{"compound": "Ba4Ag3Mn2O4Se4", "space_group": "Ibam, No. 72", "method": "PBEsol+DMFT at 600 K, paramagnetic, with an assumed rate for phonons", "remark": "with mostly assumed scattering", "dc resistivity ρ at T = 600 K (DMFT) [μΩ-cm]": 1006, "Seebeck coefficient S at T = 600 K from dynamical mean-field theory [μV K⁻¹]": 73.6}